DFT results

1. Ti3InO (space group Cmcm, orthorhombic), at 6 GPa: PBEsol+DMFT electronic heat capacity coefficient γ 9.300 mJ/(mol K²)
2. 3R-NbS2: PBEsol+DMFT electronic heat capacity coefficient γ 7.410 mJ/(mol K²); vs observed: NbS2 (2H, P63/mmc): Sommerfeld coefficient 18 mJ/(mol K²) (approximate value)
3. TiV3Pd12 (space group P4/mmm, tetragonal): r²SCAN energy above hull 0.0 meV/atom, cohesive energy 4.62 eV/atom, states at Fermi level 0.49 per eV per atom, unenhanced Sommerfeld coefficient 18.2 mJ/(mol K²), density 10.46 g/cm³
4. Ti5NbPt2 (space group P-4m2, tetragonal): r²SCAN energy above hull 0.0 meV/atom, cohesive energy 5.83 eV/atom, states at Fermi level 0.67 per eV per atom, unenhanced Sommerfeld coefficient 12.64 mJ/(mol K²), density 9.29 g/cm³, formation energy with spin-orbit coupling -0.684 eV/atom
5. TaFePtPd (space group I-4m2, tetragonal), -2% biaxial strain in the (001) plane: PBEsol+DMFT electronic heat capacity coefficient γ 38.304 mJ/(mol K²)
6. Sr2MgPd3Zn4 (space group P-4m2, tetragonal): r²SCAN energy above hull 56 meV/atom, cohesive energy 2.83 eV/atom, states at Fermi level 0.43 per eV per atom, unenhanced Sommerfeld coefficient 10.2 mJ/(mol K²), density 6.35 g/cm³
7. 4H-SiC (space group P63mc, hexagonal), at 5 GPa: GGA-PBEsol entropy at 298.15 K 16.802 J/(mol K); vs observed: SiC (phase not stated) at ambient pressure: standard entropy 16.61 J/(mol K) (298.15 K)
8. MoAs2 (space group C2/m), started as C2: PET-OMAD-S (machine-learned potential) lowest optical phonon at the zone centre (negative if imaginary) 138.6 cm⁻¹, mean linear thermal expansion coefficient at 300 K 9.418 10⁻⁶/K, mean Grüneisen parameter at 300 K 1.727, heat capacity at constant pressure at 300 K 70.53 J/(mol K), entropy at 298.15 K 88.05 J/(mol K)
9. LiMg2Al2PTe4 (space group P21): a learned potential, harmonic, on a structure that the potential relaxed and DFT didn't ratio of the lowest phonon gap's upper edge to its lower (1 if there is no gap) by a learned potential 1.15, zero-point energy by a learned potential 38.1 meV per atom, vibrational entropy at 298 K by a learned potential 327 J/(mol K)
10. CaZn6Ga6 (space group Immm, orthorhombic): r²SCAN energy above hull 91 meV/atom, cohesive energy 2.24 eV/atom, states at Fermi level 0.25 per eV per atom, unenhanced Sommerfeld coefficient 7.8 mJ/(mol K²), density 6.49 g/cm³
11. GaAsO4 (space group Cmmm, orthorhombic): PET-OMAD-S (machine-learned potential) lowest optical phonon at the zone centre (negative if imaginary) 93.23 cm⁻¹, mean linear thermal expansion coefficient at 300 K 5.506 10⁻⁶/K, mean Grüneisen parameter at 300 K 0.982, heat capacity at constant pressure at 300 K 107.34 J/(mol K), entropy at 298.15 K 96.30 J/(mol K); vs observed: GaAsO4 (P3121): heat capacity 118.26 J/(mol K) (298 K)
12. Rb2CePu2S6 (space group C2/m, monoclinic): r2SCAN+rVV10 energy above hull 19 meV/atom, cohesive energy 4.87 eV/atom, states at Fermi level 0.92 per eV per atom, unenhanced Sommerfeld coefficient 23.8 mJ/(mol K²), density 4.89 g/cm³, formation energy with spin-orbit coupling -1.976 eV/atom
13. TiNb2Te6 (space group P-31m, trigonal): a learned potential, harmonic, at constant volume, without any electrons' part, on a structure that the potential relaxed and DFT didn't harmonic heat capacity at 298 K by a learned potential 216.0 J/(mol K)
14. GaTiSbO6 (space group P42nm, tetragonal): r2SCAN+U, quasi-harmonic to first order, at constant pressure, with the electrons' part, if any heat capacity at constant pressure at 300 K by r2SCAN+U 164.7 J/(mol K)
15. Hf4Zr2FeAs2 (space group Amm2, orthorhombic), -1% uniaxial strain along [010]: PBEsol+DMFT electronic heat capacity coefficient γ 23.211 mJ/(mol K²)
16. TiMnSb (space group P4/nmm), (100) surface, 4.1 Å film: PBEsol+DMFT electronic heat capacity coefficient γ 17.085 mJ/(mol K²)